Computed values

When conduction-band electrons in tetragonal Ba2OSe in #129 is calculated with r2SCAN+SOC, the Seebeck coefficient at 600 K (doping 1e+18 per cm³) is -500 μV/K, the Seebeck coefficient at 600 K (doping 1e+19 per cm³) is -305 μV/K and the Seebeck coefficient at 600 K (doping 1e+20 per cm³) is -130 μV/K.
When p-type conduction in triclinic barium gallium oxide (Ba3Ga4O9) in #2 is calculated with r2SCAN+SOC (remark: The holes are so heavy that they may hop rather than move in bands, which the calculation assumes), the Seebeck coefficient at 600 K (doping 1e+18 per cm³) is 794 μV/K, the Seebeck coefficient at 600 K (doping 1e+19 per cm³) is 596 μV/K, the Seebeck coefficient at 600 K (doping 1e+20 per cm³) is 398 μV/K and the Seebeck coefficient at 600 K (doping 1e+21 per cm³) is 202 μV/K.
We ran r2SCAN+SOC on conduction-band electrons in orthorhombic barium lanthanum copper oxide (BaLaCuO3) in #63 and found that its Seebeck coefficient at 600 K (doping 1e+18 per cm³) is -683 μV/K, its Seebeck coefficient at 600 K (doping 1e+19 per cm³) is -485 μV/K, its Seebeck coefficient at 600 K (doping 1e+20 per cm³) is -286 μV/K and its Seebeck coefficient at 600 K (doping 1e+21 per cm³) is -96 μV/K.
We ran HSE06+SOC on holes in Mg2CdZn2Se5 in Imm2 and found that its Seebeck coefficient at 600 K (doping 1e+18 per cm³) is 579 μV/K, its Seebeck coefficient at 600 K (doping 1e+19 per cm³) is 382 μV/K, its Seebeck coefficient at 600 K (doping 1e+20 per cm³) is 191 μV/K and its Seebeck coefficient at 600 K (doping 1e+21 per cm³) is 69 μV/K.
When electrons in 3R-ZrCl2 in R3m is calculated with r2SCAN+SOC (remark: The undoped crystal's own electrons and holes change the coefficient by 10 μV/K or more up to 10¹⁹ per cm³ at 900 K, and the second set's often at heavier doping and lower temperature too. Those values hang on the gap, and on giving electrons and holes the same relaxation time. r2SCAN usually makes a gap too narrow. HSE06 gives these bands a gap of 1.36 eV), the Seebeck coefficient at 600 K (doping 1e+18 per cm³) is -712 μV/K, the Seebeck coefficient at 600 K (doping 1e+19 per cm³) is -515 μV/K, the Seebeck coefficient at 600 K (doping 1e+20 per cm³) is -319 μV/K and the Seebeck coefficient at 600 K (doping 1e+21 per cm³) is -138 μV/K.
When p-type conduction in monoclinic NbSeBr3 in #13 is calculated with HSE06+SOC, the Seebeck coefficient at 600 K (doping 1e+18 per cm³) is 674 μV/K, the Seebeck coefficient at 600 K (doping 1e+19 per cm³) is 476 μV/K, the Seebeck coefficient at 600 K (doping 1e+20 per cm³) is 280 μV/K and the Seebeck coefficient at 600 K (doping 1e+21 per cm³) is 98 μV/K.
When conduction-band electrons in hexagonal InGaO3 in #194 is calculated with r2SCAN+SOC, the Seebeck coefficient at 600 K (doping 1e+18 per cm³) is -393 μV/K, the Seebeck coefficient at 600 K (doping 1e+19 per cm³) is -203 μV/K and the Seebeck coefficient at 600 K (doping 1e+20 per cm³) is -68 μV/K.
We ran r2SCAN+SOC on conduction-band electrons in triclinic ZnIn3AsTe4 in #1 and found that its Seebeck coefficient at 600 K (doping 1e+18 per cm³) is -305 μV/K, its Seebeck coefficient at 600 K (doping 1e+19 per cm³) is -145 μV/K and its Seebeck coefficient at 600 K (doping 1e+20 per cm³) is -110 μV/K.
We ran r2SCAN+SOC on conduction-band electrons in hexagonal zirconium nickel phosphide (Zr2NiP2) in #194 (remark: The undoped crystal's own electrons and holes change the coefficient by 10 μV/K or more up to 10²¹ per cm³ at 300 K, up to 10²¹ at 600 K and up to 10²¹ at 900 K, and the second set's often at heavier doping and lower temperature too. Those values hang on the overlap, and on giving electrons and holes the same relaxation time. r2SCAN can close a real gap. HSE06 gives these bands no gap) and found that its Seebeck coefficient at 600 K (doping 1e+18 per cm³) is -23 μV/K, its Seebeck coefficient at 600 K (doping 1e+19 per cm³) is -23 μV/K, its Seebeck coefficient at 600 K (doping 1e+20 per cm³) is -24 μV/K and its Seebeck coefficient at 600 K (doping 1e+21 per cm³) is -34 μV/K.
When p-type conduction in orthorhombic barium titanium sulfide (Ba2TiS4) in #62 is calculated with r2SCAN+SOC, the Seebeck coefficient at 600 K (doping 1e+18 per cm³) is 700 μV/K, the Seebeck coefficient at 600 K (doping 1e+19 per cm³) is 503 μV/K, the Seebeck coefficient at 600 K (doping 1e+20 per cm³) is 311 μV/K and the Seebeck coefficient at 600 K (doping 1e+21 per cm³) is 140 μV/K.
When p-type conduction in monoclinic Li4(OH)3Cl in #11 is calculated with HSE06+SOC (remark: The holes are so heavy that they may hop rather than move in bands, which the calculation assumes), the Seebeck coefficient at 600 K (doping 1e+18 per cm³) is 847 μV/K, the Seebeck coefficient at 600 K (doping 1e+19 per cm³) is 649 μV/K, the Seebeck coefficient at 600 K (doping 1e+20 per cm³) is 451 μV/K and the Seebeck coefficient at 600 K (doping 1e+21 per cm³) is 256 μV/K.
When conduction-band electrons in cubic Cs3(NH3)4F3 in #220 is calculated with r2SCAN+SOC, the Seebeck coefficient at 600 K (doping 1e+18 per cm³) is -478 μV/K, the Seebeck coefficient at 600 K (doping 1e+19 per cm³) is -283 μV/K and the Seebeck coefficient at 600 K (doping 1e+20 per cm³) is -112 μV/K.
When electrons in YScW2N6 in C2/c is calculated with r2SCAN+SOC, the Seebeck coefficient at 600 K (doping 1e+18 per cm³) is -671 μV/K, the Seebeck coefficient at 600 K (doping 1e+19 per cm³) is -473 μV/K, the Seebeck coefficient at 600 K (doping 1e+20 per cm³) is -277 μV/K and the Seebeck coefficient at 600 K (doping 1e+21 per cm³) is -105 μV/K.
When p-type conduction in tetragonal barium strontium scandium oxide (BaSr2Sc2O6) in #139 is calculated with HSE06+SOC, the Seebeck coefficient at 600 K (doping 1e+18 per cm³) is 685 μV/K, the Seebeck coefficient at 600 K (doping 1e+19 per cm³) is 488 μV/K, the Seebeck coefficient at 600 K (doping 1e+20 per cm³) is 294 μV/K and the Seebeck coefficient at 600 K (doping 1e+21 per cm³) is 126 μV/K.
We ran r2SCAN+SOC on conduction-band electrons in trigonal BaBPO5 in #154 and found that its Seebeck coefficient at 600 K (doping 1e+18 per cm³) is -493 μV/K, its Seebeck coefficient at 600 K (doping 1e+19 per cm³) is -297 μV/K and its Seebeck coefficient at 600 K (doping 1e+20 per cm³) is -123 μV/K.
We ran r2SCAN+SOC on electrons in AgGaTeSe in Cc (remark: The undoped crystal's own electrons and holes change the coefficient by 10 μV/K or more up to 10¹⁸ per cm³ at 900 K, and the second set's often at heavier doping and lower temperature too. Those values hang on the gap, and on giving electrons and holes the same relaxation time. r2SCAN usually makes a gap too narrow. HSE06 gives these bands a gap of 1.20 eV) and found that its Seebeck coefficient at 600 K (doping 1e+18 per cm³) is -287 μV/K and its Seebeck coefficient at 600 K (doping 1e+19 per cm³) is -122 μV/K.